Computed values

Within r2SCAN+rVV10, PtTe2S6 (C2/m) is found to have a phonon free energy at 50 K of 37 meV atom⁻¹, a phonon free energy at 100 K of 34 meV atom⁻¹, a phonon free energy at 200 K of 16 meV atom⁻¹, a phonon free energy at 298 K of -11 meV atom⁻¹, a phonon free energy at 600 K of -136 meV atom⁻¹ and a phonon free energy at 1000 K of -360 meV atom⁻¹. Zn2InTaN4 (Pmn21) was studied in r²SCAN, where its phonon free energy at 50 K equals 66 meV atom⁻¹, its phonon free energy at 100 K equals 64 meV atom⁻¹, its phonon free energy at 200 K equals 53 meV atom⁻¹, its phonon free energy at 298 K equals 34 meV atom⁻¹, its phonon free energy at 600 K equals -58 meV atom⁻¹ and its phonon free energy at 1000 K equals -235 meV atom⁻¹.